{"formula": "BaAu2", "sg": "P6/mmm, hexagonal", "xc": "MACE-MPA-0 (machine-learned potential)", "cell volume [Å³]": 88.69, "number of atoms in the cell": 3, "volume per atom [Å³]": 29.56}
{"formula": "ordered NiSi0.75Ge0.25", "sg": "Pm, monoclinic", "xc": "GFN1-xTB (tight binding)", "remark": "doubtful: it relaxed to a cell whose proportions differ from the given one's by over 8%", "conventional cell volume (8 atoms) [Å³]": 110.5}
{"formula": "InGaBSb3", "sg": "Imm2", "xc": "r²SCAN", "volume of the conventional unit cell (12 atoms) [Å³]": 322.9}
{"formula": "K2AuBr2Cl2", "sg": "Cmmm, orthorhombic", "xc": "r²SCAN", "unit-cell volume [Å³]": 442.6, "number of formula units Z": 2}
{"formula": "Bi2Sb2Se3Te2S", "sg": "Cm", "xc": "PBE+D3(BJ)", "cell volume (20 atoms) [Å³]": 574.5}
{"formula": "GeSb2Se2Te2", "sg": "I-4m2, tetragonal", "xc": "DFT-LDA", "unit-cell volume [Å³]": 378.3, "number of atoms in the cell": 14}
{"formula": "BaMg26Se27", "sg": "Fm-3m, cubic", "xc": "r2SCANh", "unit-cell volume [Å³]": 4538, "number of formula units Z": 4}
{"formula": "Au2TeBr6", "sg": "R-3, rhombohedral", "xc": "r2SCAN+D3(BJ)", "volume of the unit cell (hexagonal axes) [Å³]": 790.8, "number of atoms in the cell": 27}
{"formula": "CaIn2P2", "sg": "R-3m, rhombohedral", "xc": "GGA-PBE", "conventional cell volume (hexagonal axes, 15 atoms) [Å³]": 380.1}
{"formula": "ScPb2BiO6", "sg": "Imm2, orthorhombic", "xc": "SevenNet-0 (machine-learned potential)", "unit cell volume [Å³]": 301.4, "number of formula units Z": 2}
{"formula": "MgO", "sg": "Fm-3m", "xc": "GGA-PBEsol", "unit cell volume [Å³]": 74.88, "number of atoms in the cell": 8}
{"formula": "In5AlN3As3", "sg": "P3m1, trigonal", "xc": "GGA-PBEsol", "conventional cell volume (12 atoms) [Å³]": 244.5}
{"formula": "NaRu2P2", "sg": "I4/mmm, tetragonal", "xc": "r²SCAN", "cell volume (Z = 2) [Å³]": 155.0, "volume per atom [Å³]": 15.50}
{"formula": "CoLi7", "sg": "Fm-3m", "xc": "HSE12", "remark": "not the ground state; doubtful", "unit cell volume [Å³]": 581.8, "number of formula units Z": 4, "volume per atom [Å³]": 18.18}
{"formula": "wurtzite HgS", "sg": "P63mc", "xc": "rev-vdW-DF2", "unit cell volume [Å³]": 107.5, "number of formula units Z": 2, "volume per atom [Å³]": 26.87}
{"formula": "Tl2Ti2O7", "sg": "C2/m, monoclinic", "xc": "HSE", "unit cell volume (Z = 2) [Å³]": 318.6}
{"formula": "Fe2Co3Pt3", "sg": "P-4m2, tetragonal", "xc": "MACE-MPA-0 (machine-learned potential)", "volume of the unit cell [Å³]": 106.2, "number of atoms in the cell": 8}
{"formula": "Rh6PtCu", "sg": "C2/m, monoclinic", "xc": "GGA-PBEsol", "cell volume V [Å³]": 215.6, "number of formula units Z": 2}
{"formula": "Pd4Ag3Au4", "sg": "Immm", "xc": "r²SCAN", "unit-cell volume (Z = 2) [Å³]": 365.9, "volume per atom [Å³]": 16.63}
{"formula": "MgCr2Se4", "sg": "Fd-3m", "xc": "GGA-PBEsol", "volume of the unit cell [Å³]": 1193, "number of formula units Z": 8, "volume per atom [Å³]": 21.31}
{"formula": "B2NSb", "sg": "P3m1", "xc": "DFT-LDA", "volume of the unit cell [Å³]": 45.66, "number of formula units Z": 1}
{"formula": "V3MoSiB4", "sg": "Pmmn", "xc": "GGA-PBE", "volume of the conventional unit cell (18 atoms) [Å³]": 175.3, "volume per atom [Å³]": 9.740}
{"formula": "Cu2TeI6", "sg": "R-3", "xc": "DFT-LDA", "unit cell volume (hexagonal axes, 27 atoms) [Å³]": 879.7}
{"formula": "TaNbZn2", "sg": "P4/mmm", "xc": "DFT-LDA", "volume of the conventional unit cell (4 atoms) [Å³]": 60.81}